First-principles data

| crystal | space group | method | result |
|---|---|---|---|
| Cl₂CoCrF₂ | Cmmm, no. 65 | MACE-MPA-0 (machine-learned potential) | cell volume V (Z = 2) 197.4 Å³ |
| GeNi₂SiTi₂ | R3m, no. 160 | PBEsol | cell volume V (hexagonal axes, 36 atoms) 514.2 Å³ |
| α-tungsten | - | PBE | cell volume V (2 atoms) 32.24 Å³ |
| RbK4I4Br | I4/m | r2SCAN+rVV10 | cell volume V 849.2 Å³; number of atoms in the cell 20 |
| Cl₆NaRbTe | P312, no. 149 | r2SCAN | cell volume V 301.6 Å³; number of atoms in the cell 9 |
| ZnSe (zinc(II) selenide) | P4₂/mnm, no. 136 | optB88-vdW | cell volume V 201.9 Å³; number of formula units Z 4 |
| GeHfPt | P6̄2m, no. 189 | PBEsol | cell volume V (Z = 3) 150.0 Å³ |
| BaZrAl4Si3Ge | Pm | PBE | cell volume V 212.9 Å³; number of formula units Z 1 |